DFT results

LaCu5In7 (space group Imm2)
functional: r2SCAN
density of states at the Fermi level: 0.29 per eV per atom

LiLa2AuO2S2 (space group #115)
functional: PBEsol
formation energy from the elements: -2.27 eV per atom

Y2NiIn (space group #123)
functional: PBEsol
basal-plane resistivity scaling figure of merit (ρ0λ): 13.19 10⁻¹⁶ Ω m²
ρλ along the c-axis: 13.29 10⁻¹⁶ Ω m²
νH: 0.301
longitudinal wave velocity of the polycrystalline aggregate: 4.270 km/s
transverse sound velocity vt of the polycrystalline aggregate: 2.279 km/s
Debye temperature from elastic constants: 270.3 K

Cs2S2O3·H2O (space group #12)
functional: r2SCAN
energy spacing of the two uppermost valence bands: 0.00 eV

Ba2Cd3In (space group Cm)
functional: r2SCAN
optical reflectivity R at 450 nm: 48 %
optical reflectivity R at 550 nm: 53 %
optical reflectivity R at 633 nm: 59 %
optical reflectivity R at 650 nm: 58 %

BaBi2F12 (space group #2), free holes
functional: r2SCAN+SOC
remark: The holes are so heavy that they may hop rather than move in bands, which the calculation assumes
thermoelectric power at 900 K and a carrier density of 1e+18 cm⁻³: 940 uV/K
thermoelectric power at 900 K and a carrier density of 1e+19 cm⁻³: 742 uV/K
thermoelectric power at 900 K and a carrier density of 1e+20 cm⁻³: 544 uV/K
thermoelectric power at 900 K and a carrier density of 1e+21 cm⁻³: 345 uV/K

RhPt2Sn (space group #123), -2.4% axial strain in the [110] direction
functional: PET-OMat-S (machine-learned potential)
remark: without LO-TO splitting
highest Γ-point phonon frequency: 198 cm^-1

RuCoAg2Al6 (space group P3m1)
functional: HSE06
calculated bandgap: 0.00 eV

CrNiPd2 (space group #123)
functional: r2SCAN
C11: 228 GPa
C12: 123 GPa
C13: 140 GPa
C33: 217 GPa
C44: 102 GPa
C66: 91.9 GPa

BaAl4O7 (space group Pnma)
functional: r2SCAN
electric field gradient (EFG) Vzz at barium nuclei: -9.23 ×10²¹ V/m²
asymmetry parameter of the electric field gradient at Ba: 0.35
unsigned quadrupole coupling constant (QCC) of Ba: 52.7 MHz
maximum barium nuclear quadrupole resonance (NQR) frequency: 26.9 MHz

ScZr3C2Te2 (space group P3m1)
functional: r2SCAN
formation energy from the elements: -1.04 eV per atom

NbCuSi (space group #62)
functional: r2SCAN
abs. cross section per particle volume (small sphere in water, 400–700 nm): 12 μm²/μm³
abs. cross section per particle volume (small sphere in water, 700–1350 nm): 5.3 μm²/μm³

Y3SnC (space group #221)
functional: optB86b-vdW
crystallographic density Dx: 5.76 g/cm3
energy relative to competing phases: -46 meV atom⁻¹
Fermi-level density of states: 0.43 per eV per atom

RhPd2Be3 (space group #123)
functional: r2SCAN
optical reflectivity R at 450 nm: 53 %
optical reflectivity R at 550 nm: 55 %
optical reflectivity R at 633 nm: 56 %
optical reflectivity R at 650 nm: 56 %

O1-NiO2 (space group P-3m1), Ir substituting for Ni, 1 in 9
functional: HSE06+D3(BJ)
calculated HOMO-LUMO gap: 1.020 eV
total spin magnetic moment of the cell: 1 μ_B
maximum local spin moment: 0.714 μ_B

D1a MoNi4, (001) biaxial strain, ε = +3%
functional: PBEsol
minimum optical phonon frequency ω_min at the Γ point (imaginary modes negative): 195.5 cm^-1

CeMg2H7 (space group #92)
functional: r2SCAN
mh* (ab plane): 23 mₑ
hole eff. mass (c direction): 18 mₑ

Ba2Mg3F10 (space group #12)
functional: r2SCAN
per-axis rms displacement of Ba atoms from equilibrium at 298 K: 0.092 Å
per-axis rms displacement of Mg atoms from equilibrium at 298 K: 0.082 Å
per-axis rms displacement of F atoms from equilibrium at 298 K: 0.111 Å

MgNi3C (space group Pm-3m)
functional: BLYP
formation energy from the elements: -0.14 eV per atom

C14H11ClF3N (space group #2)
functional: r2SCAN+rVV10
effective mass of electrons at an angle of 3° to the crystallographic a axis: 2.1 mₑ
me* at 13° from c: 24 mₑ
effective mass of electrons (13° from the normal to the a–c plane): 35 mₑ

Sc2ZrNi4Ge2Si2 (space group #71)
functional: r2SCAN
intraband plasma frequency: 2.61 eV
vF,rms: 2.32 ×10⁵ m/s
λ × ρ0: 19.1 ×10⁻¹⁶ Ω m²
ωp,min: 2.02 eV
largest principal plasma frequency: 3.04 eV
electrical resistivity times electron mean free path (ρ·λ) for transport along the best axis: 15.5 ×10⁻¹⁶ Ω m²

Ag3MnF7 (space group Cm)
functional: r2SCAN+U
formation energy from the elements: -1.80 eV per atom

MnPdAl (space group #123)
functional: r2SCAN
remark: the magnetic order is undecided
maximum local moment m_max: 3.86 μ_B
saturation magnetic polarisation Js: 1.08 T
absolute spin polarisation at the Fermi level: 6 %
E(lowest non-FM order) − E(FM): 2 meV per magnetic atom

scheelite calcium tungsten oxide, H interstitial (H_{i})
functional: r2SCAN with HSE06 band edges
remark: further charges may be stable
ZPL position for hole capture by a center of charge -1: 4.14 eV
E_rel (h⁺ capture at q = -1): 2.38 eV
PL peak position for radiative hole capture by the -1 charge state: 1.76 eV
emission bandwidth at 300 K for hole capture by a center of charge -1: 0.98 eV

Nb4Ge3 (space group Pnma)
functional: r2SCAN
crystallographic density Dx: 8.34 g/cm3
energy relative to competing phases: 56 meV atom⁻¹
cohesive energy Ec: 5.80 eV per atom
Fermi-level density of states: 0.62 per eV per atom

Mn6Co5Pt (space group #71)
functional: r2SCAN
absolute local spin moment on Mn including SOC: 3.19 μ_B
absolute local spin moment on Co including SOC: 1.29 μ_B
absolute local spin moment on Pt including SOC: 0.29 μ_B
net spin moment with SOC: 25.26 μB per formula unit

(Ni0.875Mg0.125)2V2O7 (space group #14), random substitutional alloy
functional: r2SCAN+U
average sphere-integrated spin moment magnitude per Ni atom: 1.68 μ_B

Ba3ScB9O18 (space group P63/m)
functional: r2SCAN
remark: has imaginary modes; without LO-TO splitting
highest Γ-point phonon frequency: 1552 cm^-1

YSnF7 (space group #14), 600 K
functional: r2SCAN
lattice thermal conductivity κL of an individual 100 nm crystallite along the a axis: 1.4 W/(m K)
lattice thermal conductivity along the b axis within a single 100 nm grain: 1.4 W/(m K)
lattice thermal conductivity along the c axis within a single 100 nm grain: 1.4 W/(m K)

monolayer GaTe on Tl(0001)
functional: r2SCAN+rVV10
unrelaxed work of separation W_sep: 0.387 J/m2
equilibrium interlayer distance deq: 3.297 Å
contact work function: 3.570 eV

Mo3B2 (space group P4/mbm), dilute Ag solute
functional: r2SCAN
solution energy of Ag relative to its pure element: 1.84 eV
dissolution energy of silver at saturation: 1.84 eV
volume change per Ag solute atom: 1.0 Å³

Zr4BiSbP2 (space group P-6m2)
functional: r2SCAN
n(Sb 5s) per atom summed over filled states: 1.5
occupied Sb 5s band center relative to the Fermi level: -9.61 eV
n(Sb 5p) per atom summed over filled states: 3.6
occupied Sb 5p band center relative to the Fermi level: -2.82 eV
n(P 3p) per atom summed over filled states: 3.7
occupied P 3p band center relative to the Fermi level: -4.06 eV